Calculated properties

Task: estimate the WC result for Ca2FeNbO6 (P4/mmm) (remark: another spin order may be lower).
Answer: net magnetic moment 3.63 μB/formula unit

Q: What does DFT (r2SCAN) give for Co6Fe2Sc3Zr5 (#5) (remark: another spin order may be lower)?
A: The net magnetic moment is 4.34 μB/formula unit.

Task: estimate the DFT (r2SCAN) result for In5ScO4 (#10).
Answer: magnetic moment 0.00 μB per formula unit

Q: What does DFT (r2SCAN) give for ReNbSi (#189)?
A: The M_tot is 0.00 μB per formula unit.